Computed values

| formula | symmetry | method | relative energy vs. I-42m ordering [meV/atom] |
|---|---|---|---|
| GaInNa2Te4 | #38 | HSE06 | 6.377 |